Simulation summary

Task: estimate the r2SCAN result for tetragonal ZnRhY6 (I4/mmm).
Answer: C11 84.7 GPa, C12 44.1 GPa, C13 38.9 GPa, C33 75.1 GPa, C44 33.5 GPa and C66 33.5 GPa

Q: What does r2SCAN+rVV10 give for monoclinic SnBaS3 (C2/c) (remark: elastically unstable)?
A: The C46 is -8.9 GPa.

Task: estimate the r2SCAN+U+rVV10 result for monoclinic MoF5 (molybdenum pentafluoride) (C2/m).
Answer: C46 0.9 GPa

Task: estimate the r2SCAN result for orthorhombic Ba4Y2Cu6O13 (YBCO6.5) (Fmmm).
Answer: C11 243 GPa, C12 112 GPa, C13 59.5 GPa, C22 230 GPa, C23 53.8 GPa and C33 129 GPa